{"compound": "melt-quenched amorphous YO (atomic ratio Y:O = 40:60)", "system": "F-for-O substitution (FO), mean over sites, Fermi level at the valence band's top, against F2 molecules and O2 molecules", "method": "hybrid DFT (HSE06)", "remark": "this method failed its lab check; a learned potential made the glass", "formation energy (charge +1) [eV]": -3.96}
{"compound": "melt-quenched amorphous AlO (atomic ratio Al:O = 40:60)", "system": "Zn at an interstitial site (Zn_i), mean over sites, Fermi level at the valence band's top, against hcp Zn", "method": "DFT (r2SCAN)", "remark": "the same calculation in HSE06 failed its lab check; a learned potential made the glass", "formation energy (charge +2) [eV]": -2.59, "formation energy (charge +1) [eV]": 0.17, "formation energy (charge 0) [eV]": 2.59}
{"compound": "amorphous Nb2O5", "system": "interstitial H, mean over sites, Fermi level at the valence band's top, against H2 molecules", "method": "DFT (r2SCAN)", "remark": "the same calculation in HSE06 failed its lab check; a learned potential made the glass", "formation energy (charge +1) [eV]": -3.13, "formation energy (charge 0) [eV]": 0.16, "formation energy (charge -1) [eV]": 3.44}
{"compound": "melt-quenched amorphous LaSiO (atomic ratio La:Si:O = 18.2:18.2:63.6)", "system": "H-for-O substitution (HO), mean over sites, Fermi level at the valence band's top, against H2 molecules and O2 molecules", "method": "DFT (r2SCAN)", "remark": "the same calculation in HSE06 failed its lab check; a learned potential made the glass", "formation energy (charge +1) [eV]": 2.09, "formation energy (charge 0) [eV]": 6.28, "formation energy (charge -1) [eV]": 9.55}